First-principles data

r2SCAN gives LaAlSn2 (P4/mmm) an enthalpy of formation of -0.47 eV per atom.